- PbBi₂SnO₆ in No. 148, neutral Sn-on-Bi antisite (SnBi), 40-atom supercell, referenced to the pure elements: r2SCAN+D3(BJ) (remark: doubtful: it includes the strain energy of another functional's geometry) formation energy 0.2 eV